DFT results

We ran DFT-r2SCAN on LaTiTaO6 (C2) and found that its max. EO coefficient rij is 1.82 pm/V, its largest EO figure of merit n³r is 19.9 pm/V and its largest electro-optic n³r normalised to the permittivity along the field is 0.70 pm/V.

When Cs2LiPO4 (Cmc21) is calculated with DFT-r2SCAN, the max. EO coefficient rij is 2.48 pm/V, the largest EO figure of merit n³r is 10.6 pm/V and the largest electro-optic n³r normalised to the permittivity along the field is 1.42 pm/V.

We ran r²SCAN and r²SCAN+rVV10 on ordered WSe₀.₅S₁.₅ (No. 6) and found that its max. EO coefficient rij is 0.83 pm/V, its largest EO figure of merit n³r is 27.5 pm/V and its largest electro-optic n³r normalised to the permittivity along the field is 2.06 pm/V.

When ordered Mg₀.₅Hg₀.₅Se (No. 31) is calculated with r²SCAN and r²SCAN+rVV10, the max. EO coefficient rij is 9.89 pm/V, the largest EO figure of merit n³r is 166 pm/V and the largest electro-optic n³r normalised to the permittivity along the field is 13.0 pm/V.